Pd3AgB (Amm2) was studied in r²SCAN, where its Re εr at 633 nm wavelength equals -5.4 and its optical dielectric constant (imaginary part, 633 nm) equals 14.
Within r²SCAN, Ca2Co6P5 (I4/mmm) is found to have a principal EFG component Vzz at the Ca site of -0.89 ×10²¹ V/m², a ηQ(Ca) of 0.00, a magnitude of the Ca quadrupole coupling constant of 0.882 MHz and a highest nuclear quadrupole resonance frequency of calcium of 0.189 MHz.
Within r²SCAN, cubic MgTiCoPt (#216) is found to have a size of the spin moment per cobalt atom with spin-orbit interaction included of 1.57 Bohr magnetons.
Al4SbAs3 (P-43m) was studied in r2SCAN+rVV10, where its average on-site IFC (Al) equals 153 N/m, its average on-site IFC (Sb) equals 180 N/m and its average on-site IFC (As) equals 165 N/m.
hexagonal Y3Mg3PdCu2 (#189) was studied in r²SCAN, where its phonon cutoff energy equals 35 meV.
tetragonal Li2SrSnS4 (#121) was studied in r²SCAN, where its centre wavenumber of the strongest Raman band equals 343 cm⁻¹, its integrated intensity of the strongest Raman line as a percentage of the total equals 61, its absolute Raman scattering efficiency of the strongest line equals 1400 ×10⁻⁹ per cm per sr, its Raman efficiency summed over all modes equals 2300 ×10⁻⁹ per cm per sr and its mean optical dielectric constant equals 4.65.
Tl2PrYSe4 (P2/m) was studied in r2SCAN+rVV10 shifted to the HSE06 gap (remark: 4f levels left out), where its calculated absorption onset energy minus bandgap equals 1.08 eV, its direct-transition absorption onset at α = 10 × 10⁴ cm⁻¹ equals 3.45 eV, its direct optical absorption coefficient α at λ = 589 nm equals 0.048 per μm and its theoretical maximum power conversion efficiency of a 0.5 μm thick solar cell from direct absorption equals 6.2 %.
Within r²SCAN, Zr2Ir2BiSb (Pm) is found to have a shear modulus of elasticity of 69.6 GPa, an E of 181 GPa, a transverse contraction ratio of 0.30, a density of 11.4 g/cm3, a hydrostatic bulk modulus of 154 GPa and a universal anisotropic index of 0.00.
tetragonal In2CaF4 (#139) was studied in r2SCAN+rVV10, where its mean atomic volume equals 17 Å³/atom.
Within HSE06+D3, orthorhombic H5NBr2 (#44) (with the lattice vectors of H5NCl2) is found to have a lowest zone-centre optic mode frequency (negative when imaginary) of 69.65 cm⁻¹.
La on Al's site in amorphous Al3O3N (mean over sites, Fermi level at the valence band's top, against double hcp La and fcc Al) was studied in r²SCAN (remark: the same calculation in HSE06 failed its lab check in oxides; a learned potential made the glass), where its E_form for charge state +1 equals 0.25 eV, its E_form for charge state 0 equals 0.55 eV and its E_form for charge state -1 equals 4.39 eV.
perovskite-type NdRh3B was studied in r²SCAN, where its shear modulus of elasticity equals 83.5 GPa, its E equals 218 GPa, its transverse contraction ratio equals 0.30, its density equals 10.2 g/cm3, its hydrostatic bulk modulus equals 185 GPa and its universal anisotropic index equals 0.23.
monoclinic La3Y3Bi3Te2Se (#8) (under an applied pressure of 3 GPa) was studied in r²SCAN, where its mean atomic volume equals 31 Å³/atom.
Within r²SCAN, rhombohedral Co2Ir3 (#166) is found to have a logarithmic volume derivative of the magnetic moment of 1.16 and a hydrostatic bulk modulus of 297 GPa.
Electrons in La2Zr2O5S2 (I4/mmm) was studied in r2SCAN + spin-orbit coupling, where its Seebeck coefficient S at T = 900 K and doping concentration 1e+18 cm⁻³ equals -604 uV/K, its Seebeck coefficient S at T = 900 K and doping concentration 1e+19 cm⁻³ equals -406 uV/K, its Seebeck coefficient S at T = 900 K and doping concentration 1e+20 cm⁻³ equals -215 uV/K and its Seebeck coefficient S at T = 900 K and doping concentration 1e+21 cm⁻³ equals -89 uV/K.
A N-site vacancy in monoclinic Ca2NbN3 (#15) (Wyckoff position 8f (0.14, 0.44, 0.06), at the chemical potential limit most favorable to the defect) was studied in r2SCAN with HSE06 band edges (remark: further charges may be stable), where its formation energy (charge +1, Fermi level at VBM) equals -0.98 eV.
the CoPt(101)/Mg2Si(111) interface was studied in r2SCAN+rVV10 (remark: this method failed a lab check: work of separation), where its work of separation equals 2.10 J m-2.
rhombohedral NiCuAl3 (11-20) (#160) (thickness t = 4.2 Å) was studied in HSE (remark: doubtful), where its density of states within about 0.2 eV of the Fermi energy equals 0.498 states/eV per atom.
tetragonal Ag2HgGeTe4 (#121) was studied in r²SCAN, where its lowest zone-centre optic mode frequency (negative when imaginary) equals 21.06 cm⁻¹, its κl,avg (300 K) equals 0.837 W/m-K, its lattice thermal conductivity perpendicular to the c axis at room temperature equals 0.862 W/m-K and its mean κ_lat of the monoisotopic crystal at room temperature equals 0.845 W/m-K.
Within r2SCAN+rVV10, K2LiGaSb2 (Ibam) is found to have an electron effective mass me* along the a direction of 0.47 m_e, an electron effective mass me* along the b direction of 1.4 m_e and a me*[001] of 1.9 m_e.
Within r²SCAN, monoclinic KLiNd2Mo4O16 (#15) is found to have a valence-band hole effective mass at an angle of 6° to the reciprocal axis a* of 2.0 m_e, an effective hole mass along a direction tilted 6° from the c axis of 5.2 m_e and a hole mass along the b-axis of 32 m_e.
An interstitial H atom in monoclinic Mg2CdSe3 (#9) was studied in r2SCAN+rVV10 with HSE06 band edges, where its (+1/-1) level relative to the valence band maximum equals 1.81 eV and its (+1/-1) level's depth below the conduction band minimum equals 1.07 eV.
amorphous Sb32As28S40 was studied in r2SCAN+rVV10 (remark: a learned potential made the glass), where its density equals 4.38 g/cm3.
hexagonal ZrNi6Si4 (#187) was studied in r²SCAN, where its DOS at EF equals 0.70 per eV per atom.
Within r2SCAN with HSE06 band edges, N on the O site in trigonal BaSb2O6 (#162) is found to have a ZPL (h⁺ capture at q = -1) of 3.00 eV, an E_rel (h⁺ capture at q = -1) of 1.15 eV, a mean energy of the phonons coupled to hole capture by a centre of charge -1 of 55 meV, a HR factor S, lower limit (h⁺ capture, charge state -1) of 20.9, a classical energy barrier for hole capture by multiphonon emission at charge -1 of 0.75 eV and a PL peak position for radiative hole capture by the -1 charge state of 1.85 eV.
monoclinic Nb2Rh2SnGe (#6) was studied in r²SCAN, where its ΔE_hull equals 20 meV/atom, its atomisation energy per atom equals 5.75 eV per atom, its density equals 8.72 g/cm3 and its E_form (SOC) equals -0.605 eV per atom.
Within r2SCAN shifted to the HSE06 gap, rhombohedral ZnGaPS (#160) is found to have a refractive index extrapolated to infinite wavelength of 2.63, a high-frequency dielectric constant of 6.93, a n at 589 nm of 2.81, a long-wavelength birefringence of 0.043, a 589 nm birefringence of 0.064 and a constringence of 12.
MgNi6Sn (P-6m2) was studied in r²SCAN, where its principal EFG component Vzz at the Mg site equals -0.16 ×10²¹ V/m², its ηQ(Mg) equals 0.05, its magnitude of the Mg quadrupole coupling constant equals 0.775 MHz, its highest nuclear quadrupole resonance frequency of magnesium equals 0.232 MHz, its principal EFG component Vzz at the Sn site equals 1.17 ×10²¹ V/m² and its ηQ(Sn) equals 0.74.
trigonal SrPtTeO6 (#149) was studied in GGA-PBEsol, where its lowest zone-centre optic mode frequency (negative when imaginary) equals 123.6 cm⁻¹.
orthorhombic RbK3Cu4O4 (#44) was studied in HSE12s (remark: doubtful), where its hole conductivity effective mass (directional harmonic mean) equals 0.963 m_e.
Within HSE, UPdCu4 (F-43m) is found to have a calculated largest gap near EF of 0.461 eV and a calculated energy gap between occupied and unoccupied states of 0.461 eV.
Ca3Al2As4 (C2/c) was studied in perturbation theory (r2SCAN), where its ion-clamped dielectric constant passed to AMSET equals 8.4.